First-principles data

Hf2N2Cl (P-3m1) by DFT-r2SCAN => enthalpy of formation -1.76 eV per atom
Sb3AsS3 (R-3m) by PET-OMat-S (machine-learned potential) (remark: doubtful: it includes the strain energy of another functional's geometry) => enthalpy of formation -0.14 eV per atom